Simulation summary

Compound & Space group & Theory & Result & experiment \\
\hline
TiIr on α-Ga2O3(11-20) & - & r2SCAN & interfacial energy σ -3.30 J/m^2 & - \\
Ta5MoN6 & Imm2 & PET-MAD-S 1.6 (machine-learned potential) & frequency of the lowest Γ-point optical mode (negative values denote imaginary frequencies) 132.7 cm^-1 & - \\
ScO & P63/m & r2SCAN & DOS at E_F 0.15 per eV per atom & - \\
Rb6MgS4 & P63mc & r2SCAN+rVV10 & m_h* (ab plane) 2.2 m0; c-axis hole effective mass 3.0 m0 & - \\
BaRuGe & P4/nmm & r2SCAN+rVV10 & real part of the relative permittivity at 633 nm 3.9; absorptive part ε_2 of the complex permittivity for 633 nm light 12 & - \\
GeTe2O6 & C2/c & r2SCAN & distance to the convex hull 106 meV per atom; atomization energy per atom 4.05 eV per atom; calculated density 3.70 g/cc; DFT+SOC formation energy -1.205 eV per atom & - \\
ZrMoC2 & R-3m & r2SCAN & calculated density 7.62 g/cc; formation energy ΔE_cp relative to the most competing phases 103 meV per atom; atomization energy per atom 7.12 eV per atom; Fermi-level density of states 0.31 per eV per atom & - \\
BaHI & P4/nmm & r2SCAN+rVV10 & distance to the convex hull 0.0 meV per atom; atomization energy per atom 3.47 eV per atom; calculated density 5.16 g/cc; DFT+SOC formation energy -1.461 eV per atom & density = 4.8 g/cm³ (PbClF type, 298 K) \\